monoclinic Hg5S3Se2 [Cm]
functional: PET-OMat-S (machine-learned potential)
unit cell volume: 569.2 Å³
number of formula units Z: 2

monoclinic Al2Si2S5O [Cm]
functional: r2SCAN+D3(BJ)-ATM
unit cell volume: 347.3 Å³
number of formula units Z: 2